{"formula": "rhombohedral CsGeCl3", "sg": "R3m, rhombohedral", "xc": "DFT-PBEsol", "minimum principal strain per unit electric field along the polar axis [pC/N]": 12.4, "largest squared coupling factor of the thickness-shear mode [%]": 10.8, "maximum effective transverse piezoelectric coefficient e31,f [C/m2]": 0.29, "maximum energy harvesting figure of merit e31,f²/ε [GPa]": 0.5}
{"formula": "rhombohedral CsThAu4", "sg": "R3m, rhombohedral", "xc": "DFT-r2SCAN", "volume [Å^3/atom]": 30.7}
{"formula": "monoclinic K2CuAuCl6", "sg": "C2/m, monoclinic", "xc": "r2SCAN+rVV10", "mass density [g/cc]": 3.53, "ΔE vs. competing phases [meV atom⁻¹]": 65, "cohesive energy per atom [eV per atom]": 3.03}
{"formula": "monoclinic ordered Hg0.25Zn0.75O", "sg": "C2/c, monoclinic", "xc": "the Wannier-Mott model (on r2SCAN's masses and permittivity)", "exciton Bohr radius (Wannier-Mott model) [Å]": 11.3, "Wannier–Mott exciton Rydberg energy Ry* [eV]": 0.131}
{"formula": "monoclinic AlSbO3", "sg": "C2/m, monoclinic", "xc": "DFT-PBE", "mass density [g/cc]": 3.80, "ΔE vs. competing phases [meV atom⁻¹]": -18, "cohesive energy per atom [eV per atom]": 5.25}
{"formula": "hexagonal SnCu2Sb", "sg": "P-6m2, hexagonal", "xc": "DFT-r2SCAN", "density of states within about 0.2 eV of the Fermi energy [states/eV per atom]": 0.369, "mean carrier speed at the Fermi energy [10⁵ m/s]": 8.736, "orientationally averaged unscreened plasma frequency [eV]": 7.171, "ab-plane unscreened plasma frequency [eV]": 7.487, "unscreened plasma frequency along c [eV]": 6.492, "orientationally averaged ρλ figure of merit [10⁻¹⁶ Ω m²]": 10.16}
{"formula": "rorisite (CaFCl)", "sg": "P4/nmm, tetragonal", "xc": "WC", "electron effective mass m* [m_0]": 0.63}
{"formula": "hexagonal Cr2Be3B", "sg": "P63/mmc, hexagonal", "xc": "DFT-r2SCAN", "E_form [eV per atom]": -0.22}